First-principles data

Compound; Symmetry; Method; Remark; Pugh ratio (K/G); Longitudinal elastic wave velocity (v_l) [km s⁻¹]; Transverse speed of sound [km s⁻¹]; Mean sound speed [km s⁻¹]; Debye temperature [K]; Theoretical minimum κ_L [W m⁻¹ K⁻¹]
ScGeTe4; Cmc21; r2SCAN+rVV10; metallic, and in good metals electrons carry most of the heat; 1.72; 2.83; 1.62; 1.80; 173; 0.35